Simulation summary

When PaSr₂K₃O₆ in C2/m is calculated with DFT-r2SCAN, the hole mass 16° off [10−1] is 6.4 mₑ, the hole mass along the b-axis is 8.4 mₑ and the hole mass 13° off [101] is 14 mₑ.

When SnPdGd in Pnma is calculated with DFT-r2SCAN, the number of electrons in occupied 5s states per Sn atom is 1.3, the Sn 5s-band center vs. E_F (occupied states) is -7.70 eV, the number of electrons in occupied 5p states per Sn atom is 3.0 and the Sn 5p-band center vs. E_F (occupied states) is -2.51 eV.

We ran r2SCAN+U+rVV10 on CoNaRbBr₄ in P2₁/m and found that its zz component of the Rb electric-field-gradient tensor in its principal axis system is -2.40 ×10²¹ V/m², its asymmetry parameter η of the Rb EFG tensor is 0.23, its absolute value of eQV_zz/h at the rubidium nucleus is 7.74 MHz, its highest zero-field quadrupole resonance frequency of the Rb nuclei is 3.90 MHz, its zz component of the Na electric-field-gradient tensor in its principal axis system is -0.53 ×10²¹ V/m² and its asymmetry parameter η of the Na EFG tensor is 0.34.

We ran DFT-r2SCAN on PdMoTiZr in F-43m and found that its N(E_F) is 0.44 per eV per atom.

When GaZnTi₂ in P4/mmm is calculated with DFT-r2SCAN, the modulus of elasticity in shear is 72 GPa.

When Au₂ScGe in Cmcm is calculated with DFT-r2SCAN, the real permittivity ε′ at 633 nm is 2.6 and the ε_2 at 633 nm is 28.

When ZnB₁₂O₂₄H₁₀ in P2₁/c (geometry: r2SCAN-rVV10) is calculated with G0W0@PBE, the calculated minimum vertical gap between the valence and conduction bands is 9.25 eV.

We ran DFT-r2SCAN on Cu₄Ca₄SbAs₃ in I4mm (at a pressure of 20 GPa) and found that its lattice parameter along the a axis is 5.601 Å, its unit-cell parameter c is 12.78 Å, its crystal density is 6.306 g/cm3, its avg. NN distance r_NN is 2.575 Å, its shortest center-to-vertex distance in the Ca coordination polyhedron is 2.773 Å and its longest Ca bond length in the first coordination shell is 3.332 Å.

When a Ge₀.₇₁₈₇₅Si₀.₂₈₁₂₅/Sn₀.₀₉₃₇₅Si₀.₉₀₆₂₅ heterostructure, strained to Si₀.₅Ge₀.₅ (001) is calculated with HSE06+SOC, the calculated bandgap of Ge0.71875Si0.28125 is 0.870 eV and the calculated bandgap of Sn0.09375Si0.90625 is 0.839 eV.

We ran r2SCAN+U on MoFr₂OF₅ in I4mm and found that its energy above the convex hull is 0.0 meV atom⁻¹, its crystal density is 5.34 g/cm3 and its ΔH_f (incl. SOC) is -2.844 eV per atom.

When a neutral V interstitial in VZn3Ga3 in R-3m (28-atom cell, from the pure elements) is calculated with DFT-r2SCAN, the formation energy E_f is 0.17 eV.

We ran DFT-r2SCAN on Rh₂Zr₃Hf in P4mm and found that its compression modulus is 145 GPa.